Compound	Space group	Functional	Result
LaPtAu11	C2/m, No. 12	r²SCAN	Fermi-level DOS including spin-orbit effects 0.30 per eV per atom
Sc2Pt2In	Immm, No. 71	r²SCAN	Fermi-level DOS including spin-orbit effects 0.46 per eV per atom
WMo2	Fmmm, No. 69	r²SCAN	Fermi-level DOS including spin-orbit effects 0.47 per eV per atom
MgSn4Se5	R-3m, No. 166	r2SCAN+rVV10	Fermi-level DOS including spin-orbit effects 0.019 per eV per atom
Ag6Te2Se	C2/m	r²SCAN	Fermi-level DOS including spin-orbit effects 0.004 per eV per atom
BiMgRh2O6	R3, No. 146	r²SCAN	Fermi-level DOS including spin-orbit effects 0.43 per eV per atom
WCrRhIr	Pmmm, No. 47	r²SCAN	Fermi-level DOS including spin-orbit effects 0.47 per eV per atom; SOC-corrected cohesive energy 5.85 eV atom⁻¹
CuSn2As3	Cc, No. 9	r2SCAN+rVV10	Fermi-level DOS including spin-orbit effects 0.015 per eV per atom
Hf2CuC	Cmcm, No. 63	r²SCAN	Fermi-level DOS including spin-orbit effects 0.47 per eV per atom; SOC-corrected cohesive energy 6.50 eV atom⁻¹
LaY5Au4	P4/mmm, No. 123	r²SCAN	Fermi-level DOS including spin-orbit effects 0.76 per eV per atom
Ba2AgAu4Ge3	P-4m2, No. 115	r²SCAN	Fermi-level DOS including spin-orbit effects 0.40 per eV per atom
ZrNi4Au	F-43m, No. 216	r²SCAN	Fermi-level DOS including spin-orbit effects 0.48 per eV per atom